First-principles data

WMo2Pt (P4/mmm) / PBEsol / volume of the unit cell: 60.86 Å³ / number of atoms in the cell: 4
Ti<sub>3</sub>In<sub>5</sub> (Cmmm) / MACE-MPA-0 (machine-learned potential) / volume of the unit cell: 323.7 Å³ / number of formula units Z: 2
Au<sub>2</sub>Cu<sub>2</sub>Sn<sub>3</sub>Bi (P3m1) / PBEsol / volume of the unit cell: 168.6 Å³ / number of formula units Z: 1
In<sub>3</sub>Ga<sub>2</sub>Al<sub>2</sub>Sb<sub>7</sub> (R3m) / PET-OMAD-S+D3(BJ) (machine-learned potential) / volume of the unit cell (hexagonal axes, Z = 3): 1265 Å³
KCaRhH6 (F-43m) / r²SCAN / volume of the unit cell: 423.7 Å³ / number of atoms in the cell: 36
OsAs<sub>2</sub>Se (P1) / r²SCAN / volume of the unit cell: 629.8 Å³ / number of formula units Z: 8
CsSbS<sub>2</sub> (P2<sub>1</sub>/c) / rVV10 / volume of the unit cell: 526.7 Å³ / number of atoms in the cell: 16 / volume per atom: 32.92 Å³
VMoSi<sub>2</sub> (Pmm2) / r²SCAN / volume of the unit cell (Z = 1): 55.52 Å³
CaMg2CdO4 (Cmmm) / r²SCAN / volume of the unit cell: 186.6 Å³ / number of formula units Z: 2
SrBeTiPb<sub>2</sub> (P4/nmm) / PBE / volume of the unit cell (Z = 2): 247.3 Å³
Mg<sub>2</sub>ScNbO<sub>6</sub> (P4/mmm) / PBE / volume of the unit cell (Z = 1): 127.5 Å³
Ga<sub>3</sub>AsS<sub>3</sub> (Cm) / r2SCAN+rVV10 / volume of the unit cell: 309.8 Å³ / number of formula units Z: 2
AuNi<sub>2</sub>Sn (P4/mmm) / PET-OMat-S (machine-learned potential) / volume of the unit cell (Z = 1): 59.37 Å³
Ni<sub>2</sub>AuIn<sub>3</sub> (Cmmm) / PBE / volume of the unit cell: 232.7 Å³ / number of atoms in the cell: 12
CaNi<sub>2</sub>Si<sub>2</sub> (I4/mmm) / r²SCAN / volume of the unit cell: 151.1 Å³ / number of atoms in the cell: 10 / volume per atom: 15.11 Å³
LaZnGe (Cmcm) / PET-OMAD-S (machine-learned potential) / volume of the unit cell (Z = 4): 268.7 Å³